Simulation summary

Calculations on K2Mn3Br2Cl6 (space group R-3m) with HSE06 hybrid DFT yield a calculated least direct gap of 4.77 eV.

Calculations on NaLiAl<sub>4</sub>Si<sub>2</sub>O<sub>10</sub>(OH)<sub>2</sub> (space group C2) with HSE06 hybrid DFT yield a calculated least direct gap of 7.26 eV and a calculated band gap with spin-orbit coupling of 7.23 eV.

Calculations on Ba<sub>3</sub>Sr<sub>9</sub>Bi<sub>4</sub>Br<sub>12</sub> (space group C2) with HSE06 hybrid DFT yield a calculated least direct gap of 2.02 eV and a density of 4.27 g/cm³.

Calculations on LaGeBO<sub>5</sub> (space group P3<sub>1</sub>) with HSE06 hybrid DFT yield a calculated least direct gap of 6.15 eV, a calculated band gap with spin-orbit coupling of 6.13 eV, a density of 5.16 g/cm³ and an energy above competing phases of -12 meV/atom.

With r2SCAN meta-GGA, we obtain for PtGeO<sub>4</sub> (space group Fdd2) a calculated least direct gap of 1.46 eV.

Calculations on SrCuInTe3 (space group P21/m) with r2SCAN+rVV10 yield a calculated least direct gap of 0.21 eV and a calculated band gap with spin-orbit coupling of 0.16 eV.

With HSE06 hybrid DFT, we obtain for Na<sub>3</sub>InF<sub>6</sub> (space group P2<sub>1</sub>/c) a calculated least direct gap of 7.57 eV.

With HSE06 hybrid DFT, we obtain for SrCa<sub>2</sub>S<sub>3</sub> (space group Immm) a calculated least direct gap of 3.98 eV and a calculated band gap with spin-orbit coupling of 3.39 eV.

Calculations on W<sub>2</sub>MoTe<sub>4</sub>Se<sub>2</sub> (space group P-6m2) with HSE06 hybrid DFT yield a calculated least direct gap of 0.46 eV, a calculated band gap with spin-orbit coupling of 0.11 eV and a calculated least direct gap with spin-orbit coupling of 0.11 eV.

Calculations on Na6H5Cl (space group C2/m) with r2SCAN meta-GGA yield a calculated least direct gap of 4.74 eV.

With HSE06 hybrid DFT, we obtain for Ba<sub>2</sub>Cu<sub>2</sub>ThSe<sub>5</sub> (space group C2/m) a calculated least direct gap of 1.48 eV, a calculated band gap with spin-orbit coupling of 1.29 eV and a calculated least direct gap with spin-orbit coupling of 1.47 eV.

Calculations on LiCoCrO<sub>4</sub> (space group C2/c) with HSE06 hybrid DFT yield a calculated least direct gap of 2.00 eV.

Calculations on La<sub>3</sub>GaO<sub>6</sub> (space group Cmc2<sub>1</sub>) with HSE06 hybrid DFT yield a calculated least direct gap of 5.62 eV and a calculated band gap with spin-orbit coupling of 5.47 eV.

With HSE06 hybrid DFT, we obtain for SbOF (space group P2<sub>1</sub>/c) a calculated least direct gap of 4.51 eV, a calculated band gap with spin-orbit coupling of 4.34 eV and a calculated least direct gap with spin-orbit coupling of 4.43 eV.

Calculations on KHf(CO<sub>3</sub>)(PO<sub>4</sub>) (space group P2<sub>1</sub>) with r2SCAN meta-GGA yield a calculated least direct gap of 5.60 eV and a calculated band gap with spin-orbit coupling of 5.51 eV.

Calculations on HoOCl (space group P4/nmm) with HSE06 hybrid DFT (remark: 4f levels left out) yield a calculated least direct gap of 6.61 eV.